Computed values

* triclinic SrZr(PO₄)₂ in P-1: DFT (r2SCAN) ΔE_hull 5 meV per atom, cohesive energy per atom 6.14 eV atom⁻¹, ρ 3.91 g/cm^3
* orthorhombic BaPd₂Al in Pmmn: r2SCAN+rVV10 spin polarization P of the electric current (P < 0 for minority spin) 0.00 %, root mean square Fermi velocity 6.72 10⁵ m/s, smallest unscreened plasma frequency for any polarisation direction 1.95 eV, ρλ product 21.0 10⁻¹⁶ Ω m², best-axis resistivity scaling figure of merit ρ0 × λ 14.6 10⁻¹⁶ Ω m², resistivity–mean free path product along the least favorable axis 57.3 10⁻¹⁶ Ω m²
* BeO (10-10) covered by Sc₂Si₂O₇ (010): r2SCAN+rVV10 with HSE06 band edges valence band offset Ev(Sc₂Si₂O₇) − Ev(BeO) -0.24 eV, conduction band offset Ec(Sc₂Si₂O₇) − Ec(BeO) -3.45 eV
* Pb3SSe2 in P-3m1: DFT (r2SCAN) ΔHf -0.7 eV atom⁻¹
* RbIn4Br5 in I4/m: r2SCAN+rVV10 electron DOS effective mass 1.1 m_0, effective density of states for electrons at T = 300 K 3e+19 cm^-3, splitting between the lowest and second-lowest conduction bands 0.42 eV, hole effective mass mp* 0.52 m_0, m*_DOS,h 1.4 m_0, NV (300 K) 4.1e+19 cm^-3
* Hf6Co5Ir in Immm: DFT (r2SCAN) ΔHf -0.5 eV atom⁻¹
* orthorhombic TiCoNiRh in Pmmm: DFT (r2SCAN) on-site magnetic moment m_Ti -0.37 μB, on-site magnetic moment m_Co 1.70 μB, on-site magnetic moment m_Ni 0.28 μB, on-site magnetic moment m_Rh 0.32 μB
* Ca2Bi2Se5 in P-3m1, interstitial Se: r2SCAN+rVV10 with HSE06 band edges (2+/0) charge transition level above the VBM 0.39 eV, (2+/0) charge transition level below the CBM 1.05 eV
* tetragonal barium hydride chloride in P4/nmm: DFT (r2SCAN) phonon cutoff frequency 996 cm⁻¹, highest long-wavelength LO phonon frequency ωLO 996 cm⁻¹, average phonon frequency 339 cm⁻¹, Debye temperature ΘD based on the mean phonon frequency ⟨ω⟩ 650 K, largest phonon band gap 526 cm⁻¹, zero-point energy 63.0 meV per atom
* orthorhombic YNiGa₂ in Cmcm: DFT (r2SCAN) gallium electric field gradient (Vzz) 6.66 ×10²¹ V/m², electric field gradient asymmetry η at the gallium nucleus 0.07, Ga NQCC (absolute value) 27.5 MHz, highest zero-field quadrupole resonance frequency of the Ga nuclei 13.8 MHz
* Ag2HgSnS4 in I-42m, (110) surface, ending in half a plane of Ag over S, from the bulk band edges: hybrid DFT (HSE06) CBM depth below vacuum 5.8 eV
* rhombohedral CoIrSi₄ in R-3m: DFT (PBEsol) lowest zone-center optical phonon frequency (negative if imaginary) 92.01 cm⁻¹, phonon-limited basal-plane resistivity at 300 K 20.75 uOhm cm, 300 K lattice-scattering resistivity along c 42.17 uOhm cm, λ 0.767, electronic mean free path at T = 300 K 4.921 nm
* tetragonal CaTl₂SiSe₄ in I-42m: DFT (PBEsol) (remark: doubtful) mean electronic dielectric constant ε∞ 8.980, zero-frequency electronic refractive index (directional average) 2.997
* ZnSnCl6 in R-3, on the lattice of CdSnCl6: DFT (r2SCAN) lowest zone-center optical phonon frequency (negative if imaginary) 45.53 cm⁻¹
* orthorhombic Sr₄HfTi₃O₁₂ in Cmmm: r2SCAN shifted to the HSE06 gap RI (long-wavelength limit) 2.15, optical permittivity ε_opt 4.61, index of refraction at 589 nm 2.22, long-wavelength Δn 0.008, birefringence value (Δn) at λ = 589 nm 0.006, Abbe no. 22
* Ni(BrO4)2·6H2O in P-3: r2SCAN+rVV10 Ni 3d PDOS per atom integrated over occupied states 8.2, VBM-referenced center of mass of the occupied Ni 3d partial DOS -0.85 eV, H 1s PDOS per atom integrated over occupied states 0.3, VBM-referenced center of mass of the occupied H 1s partial DOS -7.65 eV, Br 4p PDOS per atom integrated over occupied states 1.7, VBM-referenced center of mass of the occupied Br 4p partial DOS -7.14 eV
* monoclinic Sr₃Ga₂P₄ in C2/c: DFT (r2SCAN) average volume per atom 25 Å³/atom
* zinc-blende InP in F-43m, O on P's site: r2SCAN+rVV10 with HSE06 band edges (+/0) charge transition level above the VBM 0.99 eV, (+/0) charge transition level below the CBM 0.42 eV, (0/-) charge transition level above the VBM 1.33 eV, (0/-) charge transition level below the CBM 0.09 eV
* orthorhombic RaAcAgTe₃ in Cmcm: r2SCAN+rVV10 VBM-referenced center of mass of the occupied Te 5s partial DOS -10.10 eV, Te 5p PDOS per atom integrated over occupied states 4.8, VBM-referenced center of mass of the occupied Te 5p partial DOS -1.68 eV
* monoclinic La₅Ag₂Au₅ in C2/m: DFT (r2SCAN) ρ × λ (worst axis) 36.5 ×10⁻¹⁶ Ω m²
* tetragonal MnCu₂Ga in P4/mmm, substitutional In impurity at the Ga site (In_Ga), substitution level 1/8: SevenNet-l3i5 (machine-learned potential) substitution energy E_sub 0.7 eV
* hexagonal GaTe in P63/mmc: r2SCAN+rVV10 and r2SCAN electron Fröhlich coupling constant 0.223, electron polaron stabilization energy 5.5 meV, electron polaron mass 0.27 m_0, Fröhlich polaron coupling constant for holes 0.272, polaronic binding energy of a hole 6.8 meV, polaronic hole mass 0.27 m_0
* C4Cl4S3 in P-1: rVV10 me* 1.83 m_0
* orthorhombic Al₅P₄As in Imm2: DFT (r2SCAN) lowest zone-center optical phonon frequency (negative if imaginary) 96.33 cm⁻¹, orientation-averaged phonon thermal conductivity at 300 K 49.68 W m-1 K-1, κl,avg (300 K, no isotope scattering) 49.68 W m-1 K-1
* a-AlHfSiOxNy (Al:Hf:Si = 70:22:8, O:N = 66:34): r2SCAN+rVV10 (remark: a learned potential made the glass) high-frequency dielectric constant ε∞ 3.81, static relative permittivity 12.7
* orthorhombic BaIr₂In₅(100) slab in Immm, slab thickness = 8.7 Å: DFT (r2SCAN) workfunction 4.0 eV
* cubic UCu₄Ag(110) slab in F-43m, terminated by 2 Cu over UCu₂Ag: DFT (r2SCAN) workfunction 4.3 eV
* Zr4N3 in I4/mmm, (100) surface, ending in Zr4N3 over Zr4N3: DFT (r2SCAN) outward displacement of the outermost Zr atoms relative to the slab centre -0.10 Å, outward displacement of the outermost N atoms relative to the slab centre 0.08 Å
* SnGe2Si in I-42d, (102) surface: DFT (r2SCAN) surface formation energy 1.1 J m⁻²
* fluoborite (Mg₃(BO₃)F₃), substitutional Si impurity at the B site (Si_B): r2SCAN with HSE06 band edges (+/0) charge transition level above the VBM 4.07 eV, (+/0) charge transition level below the CBM 3.52 eV, (0/-) charge transition level above the VBM 4.68 eV, (0/-) charge transition level below the CBM 2.91 eV
* Sr2SmSbO6 in P21/c, Mg on Sm's site: hybrid DFT (HSE06) (remark: 4f levels left out) (+/0) charge transition level above the VBM 0.65 eV, (+/0) charge transition level below the CBM 4.98 eV, (0/-) charge transition level above the VBM 0.70 eV, (0/-) charge transition level below the CBM 4.93 eV
* tetragonal AgSn₄ in P4/nbm: DFT (r2SCAN) ⟨ε2^inter⟩ (800–2500 nm) 67